Computed values

At the r2SCAN level, monoclinic Sc4SbSe2S (P2/m) shows a mean Bader effective charge QB of Sc of 1.59 e, a mean Bader effective charge QB of Sb of -1.65 e, a mean Bader effective charge QB of Se of -1.51 e and a mean Bader effective charge QB of S of -1.69 e.
According to r2SCAN, orthorhombic NbWCo (Fddd) has a mean Bader effective charge QB of Nb of 0.90 e, a mean Bader effective charge QB of W of 0.08 e and a mean Bader effective charge QB of Co of -0.98 e.
At the r2SCAN level, orthorhombic Ba2Pd5As4 (Fmmm) shows a mean Bader effective charge QB of Ba of 1.35 e, a mean Bader effective charge QB of Pd of -0.28 e and a mean Bader effective charge QB of As of -0.32 e.
According to r2SCAN, monoclinic MnNi5Rh4 (C2/m) has a mean Bader effective charge QB of Mn of 0.81 e, a mean Bader effective charge QB of Ni of 0.10 e and a mean Bader effective charge QB of Rh of -0.33 e.
According to r2SCAN, monoclinic Gd2ZnO4 (C2/m) has a mean Bader effective charge QB of Gd of 2.13 e, a mean Bader effective charge QB of Zn of 1.21 e and a mean Bader effective charge QB of O of -1.37 e.
According to r2SCAN, trigonal Mg3ZrCo8 (P3m1) has a mean Bader effective charge QB of Mg of 1.57 e, a mean Bader effective charge QB of Zr of 1.41 e and a mean Bader effective charge QB of Co of -0.77 e.
According to r2SCAN, V2Ni6Ir (C2/m) has a mean Bader effective charge QB of V of 1.19 e, a mean Bader effective charge QB of Ni of -0.24 e and a mean Bader effective charge QB of Ir of -0.96 e.
According to r2SCAN, Rb3PO4·7H2O (P21) has a mean Bader effective charge QB of Rb of 0.89 e, a mean Bader effective charge QB of H of 0.62 e, a mean Bader effective charge QB of P of 3.85 e and a mean Bader effective charge QB of O of -1.39 e.